DFT results

[r2SCAN+D3(BJ)] BaAs2H8 (space group C2/m): unit cell volume = 330.2 Å³, number of atoms in the cell = 22, volume per atom = 15.01 Å³
[DFT (r2SCAN)] α-LiAlO2 (space group R-3m): unit cell volume (hexagonal axes, Z = 3) = 95.88 Å³
[PET-OMAD-S (machine-learned potential)] Na2ScGaS4 (space group I-4): unit cell volume (Z = 2) = 385.4 Å³
[DFT (r2SCAN)] LiCON (space group Pca21): unit cell volume = 109.6 Å³, number of formula units Z = 4
[DFT (r2SCAN)] SnGeS2 (space group Pmc21): unit cell volume = 189.0 Å³, number of atoms in the cell = 8
[r2SCAN+rVV10] manganese carbodiimide (MnCN2) (space group R-3m): unit cell volume (hexagonal axes) = 134.9 Å³, number of formula units Z = 3
[hybrid DFT (HSE06)] ZrTiN2 (space group P63/mmc): unit cell volume = 85.52 Å³, number of atoms in the cell = 8
[SevenNet-0 (machine-learned potential)] hexagonal BaTiS3 (space group P63/mmc): unit cell volume (Z = 2) = 235.6 Å³
[DFT (r2SCAN)] Ta3NbO10 (space group Pm): unit cell volume = 241.8 Å³, number of atoms in the cell = 14
[DFT-PBE] MnP-type nickel monosilicide (space group Pnma): unit cell volume (8 atoms) = 97.76 Å³, volume per atom = 12.22 Å³
[r2SCAN+D4] arsenic monosulfide (AsS) (space group Pbcn): unit cell volume (Z = 32) = 1441 Å³
[DFT (r2SCAN)] Sc4InAlGa2N8 (space group P2/m): unit cell volume = 173.2 Å³, number of formula units Z = 1
[DFT (r2SCAN)] Pu2Hg3Bi3 (space group P-4m2): unit cell volume (Z = 1) = 219.0 Å³
[DFT (r2SCAN)] matlockite (PbFCl): unit cell volume (Z = 2) = 122.5 Å³
[HISS+SOC] CdZnSSe (space group P-6m2): unit cell volume = 156.7 Å³, number of formula units Z = 2, volume per atom = 19.58 Å³
[Stillinger-Weber (force field)] cinnabar cadmium telluride (space group P3121): unit cell volume = 192.4 Å³, number of formula units Z = 3
[r2SCAN+rVV10] Cd4TlBiAs4 (space group P2/m): unit cell volume = 251.4 Å³, number of atoms in the cell = 10
[DFT (r2SCAN)] Ba2Sc8Mg7Zr16C19 (space group P3m1): unit cell volume (Z = 1) = 958.9 Å³, volume per atom = 18.44 Å³
[DFT (r2SCAN)] In2AlNSb2 (space group P3m1): unit cell volume (Z = 1) = 155.8 Å³, volume per atom = 25.96 Å³
[MACE-MPA-0 (machine-learned potential)] LaGdV2O6 (space group P4/mmm) (remark: not the ground state): unit cell volume (10 atoms) = 122.0 Å³
[DFT (r2SCAN)] Ta5VMn4 (space group P4/mmm): unit cell volume (Z = 1) = 144.5 Å³
[MACE-MPA-0 (machine-learned potential)] CaCu5 (space group P6/mmm): unit cell volume = 92.19 Å³, number of formula units Z = 1, volume per atom = 15.37 Å³
[hybrid DFT (HSE06)] Nb6MoW3 (space group Amm2): unit cell volume = 336.8 Å³, number of formula units Z = 2
[DFT (r2SCAN)] SrNi3O4 (space group Pm-3n): unit cell volume = 169.9 Å³, number of atoms in the cell = 16, volume per atom = 10.62 Å³